First-principles data

tetragonal LaY3B24 [P4/mmm]; DFT-r2SCAN; unscreened free-electron (Drude) plasma energy: 5.58 eV; minimum Drude plasma frequency over polarization directions: 5.22 eV; lowest volume plasmon energy Ep: 1.88 eV; spectral width of the transmission window above the plasmon: 0.21 eV; absorptance averaged over the solar spectrum in the opaque limit: 43 %; T_vis of a 10 nm film: 78 %
orthorhombic Zr3GeAs2 [Immm]; DFT-r2SCAN; unscreened free-electron (Drude) plasma energy: 5.14 eV; minimum Drude plasma frequency over polarization directions: 4.96 eV; lowest volume plasmon energy Ep: 18.23 eV; absorptance averaged over the solar spectrum in the opaque limit: 50 %; T_vis of a 10 nm film: 28 %; hyperbolic bandwidth: 0.00 eV
Hf5AgSn3 [P63/mcm]; DFT-r2SCAN; unscreened free-electron (Drude) plasma energy: 2.85 eV; minimum Drude plasma frequency over polarization directions: 1.75 eV; absorptance averaged over the solar spectrum in the opaque limit: 46 %; T_vis of a 10 nm film: 27 %; mean ε2 over 800–2500 nm (interband only, no Drude term): 31
rhombohedral CaNi2RuGa4 [R-3m]; DFT-r2SCAN; unscreened free-electron (Drude) plasma energy: 3.93 eV; minimum Drude plasma frequency over polarization directions: 1.87 eV; lowest volume plasmon energy Ep: 14.34 eV; plasmonic quality factor −ε1/ε2 at 633 nm: 0.31; absorptance averaged over the solar spectrum in the opaque limit: 46 %; T_vis of a 10 nm film: 30 %
tetragonal Mg3In4 [I4/mmm]; DFT-r2SCAN; unscreened free-electron (Drude) plasma energy: 8.00 eV; minimum Drude plasma frequency over polarization directions: 7.26 eV; lowest volume plasmon energy Ep: 11.28 eV; plasmonic quality factor −ε1/ε2 at 633 nm: 2.0; absorptance averaged over the solar spectrum in the opaque limit: 13 %; T_vis of a 10 nm film: 15 %
monoclinic Ca3Ir2Ga4 [C2/m]; DFT-r2SCAN; unscreened free-electron (Drude) plasma energy: 3.31 eV; minimum Drude plasma frequency over polarization directions: 1.93 eV; lowest volume plasmon energy Ep: 13.93 eV; plasmonic quality factor −ε1/ε2 at 633 nm: 0.08; absorptance averaged over the solar spectrum in the opaque limit: 45 %; T_vis of a 10 nm film: 35 %
tetragonal Hf4Ni15Sn [P4/mmm]; DFT-r2SCAN; unscreened free-electron (Drude) plasma energy: 2.12 eV; minimum Drude plasma frequency over polarization directions: 1.50 eV; lowest volume plasmon energy Ep: 15.76 eV; absorptance averaged over the solar spectrum in the opaque limit: 40 %; T_vis of a 10 nm film: 13 %; hyperbolic bandwidth: 0.00 eV
monoclinic LaRhGe [P2_1/c]; DFT-r2SCAN; unscreened free-electron (Drude) plasma energy: 1.97 eV; minimum Drude plasma frequency over polarization directions: 1.73 eV; lowest volume plasmon energy Ep: 13.39 eV; absorptance averaged over the solar spectrum in the opaque limit: 48 %; T_vis of a 10 nm film: 21 %; hyperbolic bandwidth: 0.00 eV
orthorhombic Pd5ZnIn2 [Pbam]; DFT-r2SCAN; unscreened free-electron (Drude) plasma energy: 4.11 eV; minimum Drude plasma frequency over polarization directions: 3.88 eV; plasmonic quality factor −ε1/ε2 at 633 nm: 0.72; absorptance averaged over the solar spectrum in the opaque limit: 33 %; T_vis of a 10 nm film: 29 %; hyperbolic bandwidth: 0.00 eV
Ca2Ni3RuSi4 [P-4m2]; DFT-r2SCAN; unscreened free-electron (Drude) plasma energy: 4.23 eV; minimum Drude plasma frequency over polarization directions: 3.34 eV; lowest volume plasmon energy Ep: 17.31 eV; plasmonic quality factor −ε1/ε2 at 633 nm: 0.39; absorptance averaged over the solar spectrum in the opaque limit: 40 %; T_vis of a 10 nm film: 30 %
Mg8Zn2Al [Immm]; DFT-r2SCAN; unscreened free-electron (Drude) plasma energy: 5.90 eV; minimum Drude plasma frequency over polarization directions: 5.63 eV; lowest volume plasmon energy Ep: 11.55 eV; plasmonic quality factor −ε1/ε2 at 633 nm: 1.3; absorptance averaged over the solar spectrum in the opaque limit: 20 %; T_vis of a 10 nm film: 14 %
orthorhombic YRh2P [Cmcm]; DFT-r2SCAN; unscreened free-electron (Drude) plasma energy: 3.52 eV; minimum Drude plasma frequency over polarization directions: 2.91 eV; plasmonic quality factor −ε1/ε2 at 633 nm: 0.07; absorptance averaged over the solar spectrum in the opaque limit: 44 %; T_vis of a 10 nm film: 23 %; mean ε2 over 800–2500 nm (interband only, no Drude term): 32
NiRu3P4 [Pm]; DFT-r2SCAN; unscreened free-electron (Drude) plasma energy: 2.95 eV; minimum Drude plasma frequency over polarization directions: 2.37 eV; lowest volume plasmon energy Ep: 22.36 eV; absorptance averaged over the solar spectrum in the opaque limit: 51 %; T_vis of a 10 nm film: 25 %; hyperbolic bandwidth: 0.00 eV
monoclinic La4PNS2 [P2/m]; DFT-r2SCAN; unscreened free-electron (Drude) plasma energy: 3.48 eV; minimum Drude plasma frequency over polarization directions: 3.32 eV; lowest volume plasmon energy Ep: 1.65 eV; spectral width of the transmission window above the plasmon: 0.60 eV; absorptance averaged over the solar spectrum in the opaque limit: 59 %; T_vis of a 10 nm film: 82 %
tetragonal Cr2CoNi9 [P4/mmm]; DFT-r2SCAN; unscreened free-electron (Drude) plasma energy: 3.42 eV; minimum Drude plasma frequency over polarization directions: 2.55 eV; lowest volume plasmon energy Ep: 11.62 eV; plasmonic quality factor −ε1/ε2 at 633 nm: 0.41; absorptance averaged over the solar spectrum in the opaque limit: 31 %; T_vis of a 10 nm film: 18 %
tetragonal SrMg2RhGa [P4/mmm]; DFT-r2SCAN; unscreened free-electron (Drude) plasma energy: 3.63 eV; minimum Drude plasma frequency over polarization directions: 3.42 eV; lowest volume plasmon energy Ep: 11.42 eV; absorptance averaged over the solar spectrum in the opaque limit: 57 %; T_vis of a 10 nm film: 35 %; hyperbolic bandwidth: 0.00 eV
orthorhombic Ti3Nb2Pt [Cmmm]; DFT-r2SCAN; unscreened free-electron (Drude) plasma energy: 4.08 eV; minimum Drude plasma frequency over polarization directions: 3.92 eV; lowest volume plasmon energy Ep: 11.30 eV; plasmonic quality factor −ε1/ε2 at 633 nm: 0.23; absorptance averaged over the solar spectrum in the opaque limit: 34 %; T_vis of a 10 nm film: 18 %
trigonal Ag7Au3Zn [P3m1]; DFT-r2SCAN; unscreened free-electron (Drude) plasma energy: 5.62 eV; plasmonic quality factor −ε1/ε2 at 633 nm: 3.1; absorptance averaged over the solar spectrum in the opaque limit: 17 %; T_vis of a 10 nm film: 46 %; hyperbolic bandwidth: 0.00 eV; mean ε2 over 800–2500 nm (interband only, no Drude term): 43
AsTe [Fm-3m]; r2SCAN+rVV10; unscreened free-electron (Drude) plasma energy: 11.32 eV; lowest volume plasmon energy Ep: 5.93 eV; plasmonic quality factor −ε1/ε2 at 633 nm: 5.9; absorptance averaged over the solar spectrum in the opaque limit: 5 %; T_vis of a 10 nm film: 19 %; mean ε2 over 800–2500 nm (interband only, no Drude term): 42
orthorhombic Ca6Mg5Sn [Cmmm]; DFT-r2SCAN; unscreened free-electron (Drude) plasma energy: 3.72 eV; minimum Drude plasma frequency over polarization directions: 3.28 eV; lowest volume plasmon energy Ep: 10.35 eV; plasmonic quality factor −ε1/ε2 at 633 nm: 0.61; absorptance averaged over the solar spectrum in the opaque limit: 35 %; T_vis of a 10 nm film: 37 %
monoclinic La4CoPdI2 [P2/m]; r2SCAN+rVV10; unscreened free-electron (Drude) plasma energy: 2.32 eV; minimum Drude plasma frequency over polarization directions: 0.75 eV; lowest volume plasmon energy Ep: 9.66 eV; absorptance averaged over the solar spectrum in the opaque limit: 57 %; T_vis of a 10 nm film: 43 %; hyperbolic bandwidth: 0.31 eV
Sc2WC3 [Pbam]; DFT-r2SCAN; unscreened free-electron (Drude) plasma energy: 2.71 eV; minimum Drude plasma frequency over polarization directions: 1.80 eV; lowest volume plasmon energy Ep: 20.22 eV; absorptance averaged over the solar spectrum in the opaque limit: 51 %; T_vis of a 10 nm film: 36 %; hyperbolic bandwidth: 0.00 eV
Ir2GeSi [P21/m]; DFT-r2SCAN; unscreened free-electron (Drude) plasma energy: 4.50 eV; minimum Drude plasma frequency over polarization directions: 2.66 eV; lowest volume plasmon energy Ep: 21.71 eV; absorptance averaged over the solar spectrum in the opaque limit: 53 %; T_vis of a 10 nm film: 35 %; hyperbolic bandwidth: 0.36 eV
HfVSi [Pnma]; DFT-r2SCAN; unscreened free-electron (Drude) plasma energy: 3.20 eV; minimum Drude plasma frequency over polarization directions: 2.52 eV; lowest volume plasmon energy Ep: 19.28 eV; absorptance averaged over the solar spectrum in the opaque limit: 46 %; T_vis of a 10 nm film: 24 %; hyperbolic bandwidth: 0.00 eV
orthorhombic Y6Cu5Ga [Cmmm]; DFT-r2SCAN; unscreened free-electron (Drude) plasma energy: 3.52 eV; minimum Drude plasma frequency over polarization directions: 3.38 eV; lowest volume plasmon energy Ep: 12.18 eV; plasmonic quality factor −ε1/ε2 at 633 nm: 0.15; absorptance averaged over the solar spectrum in the opaque limit: 43 %; T_vis of a 10 nm film: 42 %
tetragonal La2YPt3Ge4 [P-4m2]; DFT-r2SCAN; unscreened free-electron (Drude) plasma energy: 3.40 eV; minimum Drude plasma frequency over polarization directions: 1.55 eV; lowest volume plasmon energy Ep: 13.88 eV; absorptance averaged over the solar spectrum in the opaque limit: 47 %; T_vis of a 10 nm film: 30 %; hyperbolic bandwidth: 0.00 eV
rhombohedral Au4Ga2Sn [R-3m]; DFT-r2SCAN; unscreened free-electron (Drude) plasma energy: 7.36 eV; minimum Drude plasma frequency over polarization directions: 7.16 eV; lowest volume plasmon energy Ep: 10.54 eV; plasmonic quality factor −ε1/ε2 at 633 nm: 1.2; absorptance averaged over the solar spectrum in the opaque limit: 20 %; T_vis of a 10 nm film: 21 %
cubic Y2MgAl [Fm-3m]; DFT-r2SCAN; unscreened free-electron (Drude) plasma energy: 3.05 eV; lowest volume plasmon energy Ep: 12.56 eV; onset of interband transitions: 0.53 eV; absorptance averaged over the solar spectrum in the opaque limit: 46 %; T_vis of a 10 nm film: 21 %; mean ε2 over 800–2500 nm (interband only, no Drude term): 22
tetragonal HfPd6Au2 [P4_2/mnm]; DFT-r2SCAN; unscreened free-electron (Drude) plasma energy: 4.72 eV; minimum Drude plasma frequency over polarization directions: 3.87 eV; plasmonic quality factor −ε1/ε2 at 633 nm: 0.11; absorptance averaged over the solar spectrum in the opaque limit: 40 %; T_vis of a 10 nm film: 24 %; hyperbolic bandwidth: 0.00 eV
monoclinic Sc6AsS5 [C2/m]; DFT-r2SCAN; unscreened free-electron (Drude) plasma energy: 5.30 eV; minimum Drude plasma frequency over polarization directions: 5.16 eV; lowest volume plasmon energy Ep: 2.34 eV; spectral width of the transmission window above the plasmon: 0.00 eV; plasmonic quality factor −ε1/ε2 at 633 nm: 1.3; absorptance averaged over the solar spectrum in the opaque limit: 37 %
tetragonal LaPd2SnP [P4/nmm]; DFT-r2SCAN; unscreened free-electron (Drude) plasma energy: 3.94 eV; minimum Drude plasma frequency over polarization directions: 3.43 eV; lowest volume plasmon energy Ep: 13.69 eV; absorptance averaged over the solar spectrum in the opaque limit: 48 %; T_vis of a 10 nm film: 31 %; hyperbolic bandwidth: 0.00 eV
hexagonal Nb2CuGa3 [P6_3/mmc]; DFT-r2SCAN; unscreened free-electron (Drude) plasma energy: 2.51 eV; minimum Drude plasma frequency over polarization directions: 2.13 eV; lowest volume plasmon energy Ep: 17.84 eV; absorptance averaged over the solar spectrum in the opaque limit: 46 %; T_vis of a 10 nm film: 18 %; hyperbolic bandwidth: 0.00 eV